DFT results

compound  symmetry  functional  result
Sc2Mn4Fe3C3  C2/c  r2SCAN  average net Bader charge per Sc atom 1.62 e; average net Bader charge per Mn atom 0.60 e; average net Bader charge per Fe atom -0.42 e; average net Bader charge per C atom -1.46 e
Hg7SnP4Br6  P213  r2SCAN+rVV10  average net Bader charge per Hg atom 0.39 e; average net Bader charge per Sn atom 1.13 e; average net Bader charge per P atom -0.09 e; average net Bader charge per Br atom -0.59 e
FeSb (iron monoantimonide)  Pmma  r2SCAN+rVV10  average net Bader charge per Fe atom 0.09 e; average net Bader charge per Sb atom -0.09 e
CeIr2Ge2  P4/nmm  r2SCAN  average net Bader charge per Ce atom 1.64 e; average net Bader charge per Ir atom -1.11 e; average net Bader charge per Ge atom 0.30 e
Er5Si4  Pnma  r2SCAN  average net Bader charge per Er atom 1.43 e; average net Bader charge per Si atom -1.79 e
Rb4Ge(P2S6)2  C2/c  r2SCAN+rVV10  average net Bader charge per Rb atom 0.84 e; average net Bader charge per Ge atom 1.39 e; average net Bader charge per P atom 1.47 e; average net Bader charge per S atom -0.89 e
BiCo2GaS6  P21/m  r2SCAN  average net Bader charge per Bi atom 1.30 e; average net Bader charge per Co atom 0.83 e; average net Bader charge per Ga atom 1.30 e; average net Bader charge per S atom -0.71 e
FrTl5Cl6  C2/m  r2SCAN+rVV10  average net Bader charge per Fr atom 0.86 e; average net Bader charge per Tl atom 0.72 e; average net Bader charge per Cl atom -0.75 e
Sc8As3P3S  R-3m  r2SCAN  average net Bader charge per Sc atom 1.57 e; average net Bader charge per As atom -1.78 e; average net Bader charge per P atom -1.90 e; average net Bader charge per S atom -1.51 e
Cr3Ni13  Amm2  r2SCAN  average net Bader charge per Cr atom 0.76 e; average net Bader charge per Ni atom -0.18 e
C15H14N2OS2  P-1  r2SCAN+rVV10  average net Bader charge per C atom 0.13 e; average net Bader charge per H atom 0.13 e; average net Bader charge per O atom -1.21 e; average net Bader charge per N atom -1.33 e; average net Bader charge per S atom 0.04 e
AgCrTe4  P2/m  r2SCAN+rVV10  average net Bader charge per Ag atom 0.10 e; average net Bader charge per Cr atom 0.98 e; average net Bader charge per Te atom -0.27 e
Ag2Au4Ga  C2/m  r2SCAN  average net Bader charge per Ag atom 0.20 e; average net Bader charge per Au atom -0.27 e; average net Bader charge per Ga atom 0.69 e
Y5Sn11  Immm  r2SCAN  average net Bader charge per Y atom 1.54 e; average net Bader charge per Sn atom -0.70 e
Rb2CmNb2O7  Cmcm  r2SCAN  average net Bader charge per Rb atom 0.85 e; Bader partial charge averaged over Cm sites 2.14 e; average net Bader charge per Nb atom 2.66 e; average net Bader charge per O atom -1.31 e
C26H24N2O10S2Zn  P-1  r2SCAN+rVV10  average net Bader charge per N atom -1.32 e; average net Bader charge per H atom 0.15 e; average net Bader charge per Zn atom 1.39 e; average net Bader charge per C atom 0.31 e; average net Bader charge per O atom -1.27 e; average net Bader charge per S atom 1.24 e